First-principles data

1. CuGeAsTe [R3m]: SevenNet-0 (machine-learned potential) frequency of the lowest Γ-point optical mode (negative values denote imaginary frequencies) 29.76 cm⁻¹
2. zincblende cupric oxide, +1.2% axial strain in the [110] direction: DFT-HSE06 frequency of the lowest Γ-point optical mode (negative values denote imaginary frequencies) 223.6 cm⁻¹